Compound & Space group & Case & Method & Result & observed \\
\hline
K2CdGeSe4 & I-4 & - & DD-RSH-CAM & computed band gap 3.18 eV & - \\
hexagonal perovskite Ba3LaRu2O9 & - & (0001) surface, top layer half a layer of La, then 3 O, from the bulk band edges & r²SCAN & surface ionization potential (IP) 2.00 eV & - \\
ZnTi2O4 & Fd-3m & under biaxial strain of +2% in the (111) plane & PET-MAD-S 1.6 (machine-learned potential) & strain-induced change in total energy 5.931 meV/atom; mean biaxial stress (tension positive) 4.600 GPa & - \\
BaPd4B & P6/mmm & - & r²SCAN & mean ε2 over 800–2500 nm (interband only, no Drude term) 29 & - \\
Pt3AuSn6 & R-3m & Mössbauer signal from 119Sn nuclei & r²SCAN & mean isomer shift δ with respect to CaSnO3 or SnO2 2.03 mm/s & - \\
rhombohedral BaTiO3 & - & n-type carriers & HSE06+SOC & thermoelectric power at room temperature and a carrier density of 1e+18 cm⁻³ -643 μV K⁻¹; thermoelectric power at room temperature and a carrier density of 1e+19 cm⁻³ -446 μV K⁻¹; thermoelectric power at room temperature and a carrier density of 1e+20 cm⁻³ -254 μV K⁻¹; thermoelectric power at room temperature and a carrier density of 1e+21 cm⁻³ -103 μV K⁻¹ & - \\
FePt2Cu3 & Fddd & - & r²SCAN & minimum Cu–Cu interatomic distance 2.56 Å; minimum platinum–copper bond distance d_min 2.59 Å; minimum iron–platinum bond distance d_min 2.61 Å & - \\
ZnInON & Pmc21 & - & r²SCAN & C44 37.9 GPa; C55 42.9 GPa; C66 46.3 GPa & - \\
RbNaThSe3 & P21/m & - & r2SCAN+rVV10 & E_hull 53 meV/atom; cohesive energy (E_coh) 4.48 eV per atom; D_calc 5.23 g/cm3; formation enthalpy with spin-orbit coupling -1.741 eV per atom & - \\
CsNa2VS4 & I-42m & - & r²SCAN & B_0 24 GPa & - \\
face-centered cubic Ar & - & - & PBEsol & electron effective mass 0.61 m_e & electron mass 0.45 m_e (solid, from Wannier series of CH3I impurity, impurity exciton spectra) \\
Cu3NbSe4(110) (P-43m)/AlInP2(112) (P-4m2) [zincblende (110)] junction & - & - & r2SCAN+rVV10 with HSE06 band edges & hole barrier from Cu3NbSe4 into AlInP2 0.03 eV; electron barrier from AlInP2 into Cu3NbSe4 -0.01 eV & - \\
BaPd6Ge4 & P-6m2 & - & r²SCAN & C11 183 GPa; C12 105 GPa; C13 105 GPa; C33 160 GPa; C44 39.0 GPa & - \\
Sc2Ru5AlB2 & P4/mbm & - & r²SCAN & unscreened free-carrier plasma energy ħω_p 3.85 eV; lowest of the three principal unscreened plasma energies 2.37 eV; lowest plasmon energy 22.05 eV; plasmonic quality factor −ε_1/ε_2 at 633 nm 0.05; solar absorptance α_s (opaque) 42 %; visible light transmittance of a 10 nm film 39 % & - \\
TaV5Mo4 & P4/mmm & - & r²SCAN & E_form -0.10 eV per atom & - \\
Sc6SbAs2S3 & C2/m & - & r²SCAN & unscreened free-carrier plasma energy ħω_p 3.76 eV; lowest of the three principal unscreened plasma energies 3.17 eV; lowest plasmon energy 18.07 eV; solar absorptance α_s (opaque) 57 %; visible light transmittance of a 10 nm film 48 %; hyperbolic bandwidth 0.00 eV & - \\